At the MACE-MPA-0 (machine-learned potential) level, SrRuFeO6 [P312, #149] shows a unit cell volume (9 atoms) of 127.7 Å³ and a volume per atom of 14.19 Å³.
At the DFT-PBE level, ZnSe [P3m1, #156] shows a unit cell volume (16 atoms) of 375.8 Å³.
According to DFT-r2SCAN, TlGaSi3O8 [P-1] has a unit cell volume (26 atoms) of 380.1 Å³.
At the DFT-r2SCAN level, AgAu5 [Cmmm, #65] shows a unit cell volume of 209.6 Å³ and a number of atoms in the cell of 12.
At the rigid-ion Morse (force field) level, Li2ZrO3 [Cmmm, #65] shows a unit cell volume of 131.6 Å³ and a number of formula units Z of 2.
According to PET-OMat-S (machine-learned potential), LaNiO4 [P-1, #2] has a unit cell volume (Z = 1) of 79.06 Å³.
At the DFT-PBE level, LuTaO4 [P2_1, #4] shows a unit cell volume (Z = 2) of 141.1 Å³.
According to CHGNet 0.3.0 (machine-learned potential), rocksalt ZrN has a unit cell volume (Z = 4) of 98.28 Å³ and a volume per atom of 12.28 Å³.
At the vdW-DF2 level, Mo2RhAl [P4/mmm] shows a unit cell volume (Z = 1) of 63.81 Å³.
According to revTPSS, Cd2Be2S3Se [Amm2, #38] has a unit cell volume of 322.9 Å³ and a number of formula units Z of 2.
According to MACE-MPA-0 (machine-learned potential), TcO2 [P4_2/mnm, #136] has a unit cell volume (6 atoms) of 64.61 Å³ and a volume per atom of 10.77 Å³.
At the MACE-MPA-0+D3(BJ) (machine-learned potential) level, LaSnAlTiO6 [F-43m, #216] shows a unit cell volume (Z = 4) of 458.9 Å³ and a volume per atom of 11.47 Å³.
According to MACE-MPA-0 (machine-learned potential), LiCrRu2 [Fm-3m, #225] has a unit cell volume of 196.8 Å³ and a number of formula units Z of 4.
At the DFT-HSE06 level, PbSn3Te4 [Cmmm, #65] shows a unit cell volume of 523.3 Å³, a number of atoms in the cell of 16 and a volume per atom of 32.71 Å³.
According to DFT-PBEsol, ZrTiGe4 [F222, #22] has a unit cell volume (24 atoms) of 398.5 Å³.
According to DFT-r2SCAN, cubic BaFeO3 [Pm-3m, #221] has a unit cell volume of 61.20 Å³ and a number of formula units Z of 1.
At the DFT-r2SCAN level, NaCl-type GaTe shows a unit cell volume of 201.3 Å³ and a number of atoms in the cell of 8.
According to DFT-HSE06, Cs2CuAuI6 [I4/mmm, #139] has a unit cell volume (20 atoms) of 865.4 Å³ and a volume per atom of 43.27 Å³.
According to WC, WSi2 [Fm-3m, #225] has a unit cell volume (Z = 4) of 200.5 Å³ and a volume per atom of 16.71 Å³.
At the HSE06+D3(BJ) level, C16H22Br6F2N2Sn [P-1, #2] (remark: doubtful: the cell isn't fully relaxed) shows a unit cell volume of 602.2 Å³ and a number of atoms in the cell of 49.
At the DFT-r2SCAN level, Na6GaNb3Si6O24 [P1] shows a unit cell volume of 503.2 Å³, a number of atoms in the cell of 40 and a volume per atom of 12.58 Å³.
At the r²SCAN+rVV10 level, CaCu5-type LaNi5 [P6/mmm, #191] shows a unit cell volume (6 atoms) of 82.86 Å³.
At the DFT-r2SCAN level, Pd3Cu [Pm-3m] shows a unit cell volume of 56.52 Å³ and a number of formula units Z of 1.
At the DFT-r2SCAN level, Y2Ge2O7 [C2/m, #12] shows a unit cell volume of 310.2 Å³, a number of formula units Z of 2 and a volume per atom of 14.10 Å³.